Task: estimate the PBEsol result for BaIr2Sb2 (space group I4/mmm).
Answer: unit-cell volume (10 atoms) 241.2 Å³

Q: What does PBE give for BaMoRe2As3 (space group Pm)?
A: The volume of the unit cell is 316.8 Å³ and the number of atoms in the cell is 14.

Task: estimate the HSE06 result for NiAl<sub>2</sub>O<sub>4</sub> (space group No. 74).
Answer: volume of the unit cell 259.0 Å³ and number of atoms in the cell 28

Task: estimate the PBE result for C16 Zr<sub>2</sub>Ni.
Answer: cell volume V (12 atoms) 221.2 Å³

Q: What does r2SCAN give for Y<sub>2</sub>Zr<sub>3</sub>Si<sub>4</sub> (space group No. 14)?
A: The cell volume V is 363.6 Å³ and the number of atoms in the cell is 18.

Q: What does r²SCAN+D3(BJ)-ATM give for MgCdHg<sub>2</sub>S<sub>4</sub> (space group No. 6)?
A: The conventional cell volume (8 atoms) is 197.5 Å³ and the volume per atom is 24.69 Å³.

Q: What does r2SCAN give for Cd<sub>3</sub>Be<sub>2</sub>Se<sub>4</sub>Te (space group No. 160)?
A: The cell volume (hexagonal axes) is 756.4 Å³ and the number of atoms in the cell is 30.

Task: estimate the HISS result for Ca<sub>6</sub>NiPd<sub>2</sub>In<sub>3</sub> (space group No. 65).
Answer: cell volume (24 atoms) 603.9 Å³

Q: What does PBEsol give for MgCd<sub>3</sub>S<sub>4</sub> (space group No. 156)?
A: The unit-cell volume is 193.4 Å³ and the number of atoms in the cell is 8.

Task: estimate the LDA result for Ga5P3As2 (space group Cm).
Answer: volume of the unit cell (20 atoms) 416.7 Å³ and volume per atom 20.83 Å³

Q: What does r2SCAN give for Cs<sub>3</sub>ScNb<sub>2</sub>O<sub>8</sub> (space group No. 164)?
A: The unit-cell volume is 272.3 Å³, the number of atoms in the cell is 14 and the volume per atom is 19.45 Å³.

Task: estimate the r2SCAN result for NiAu3 (space group P4/mmm).
Answer: unit cell volume (Z = 1) 63.16 Å³

Task: estimate the HSE06 result for CaNi2O4 (space group Pbcm).
Answer: cell volume V 281.1 Å³, number of atoms in the cell 28 and volume per atom 10.04 Å³

Task: estimate the r²SCAN+D3(BJ) result for CsRb2TaTe4 (space group I-42m).
Answer: volume of the unit cell (16 atoms) 699.6 Å³ and volume per atom 43.73 Å³

Task: estimate the r2SCAN result for LaTiNbO<sub>6</sub> (space group No. 5).
Answer: conventional cell volume 461.9 Å³ and number of formula units Z 4

Q: What does r2SCAN give for Zr<sub>2</sub>MoB<sub>6</sub> (space group No. 191)?
A: The conventional cell volume is 87.66 Å³ and the number of atoms in the cell is 9.

Q: What does PET-OMat-S (machine-learned potential) give for PdNi<sub>3</sub>Sn<sub>3</sub> (space group No. 8)?
A: The volume of the unit cell (14 atoms) is 240.5 Å³.

Q: What does optPBE-vdW give for WZnAl2 (space group I-4m2)?
A: The conventional cell volume (Z = 2) is 119.7 Å³ and the volume per atom is 14.96 Å³.

Q: What does r²SCAN+rVV10 give for monoclinic AlNbO4 (space group C2/m)?
A: The unit-cell volume (Z = 4) is 280.6 Å³.

Q: What does MACE-MPA-0 (machine-learned potential) give for LaN<sub>2</sub> (space group No. 225)?
A: The unit cell volume (Z = 4) is 198.6 Å³.

Q: What does HSE06 give for Al<sub>2</sub>Ge<sub>3</sub>O<sub>9</sub> (space group No. 8)?
A: The conventional cell volume (28 atoms) is 284.5 Å³.

Task: estimate the r²SCAN+D4 result for Cd(OH)Cl (space group P3m1).
Answer: unit cell volume 59.52 Å³ and number of atoms in the cell 4

Q: What does r²SCAN+rVV10 give for NaF<sub>2</sub>H (space group No. 166)?
A: The volume of the conventional unit cell (hexagonal axes, 12 atoms) is 134.7 Å³.

Task: estimate the r²SCAN+rVV10 result for Cr<sub>6</sub>O (space group No. 162).
Answer: conventional cell volume (Z = 1) 74.73 Å³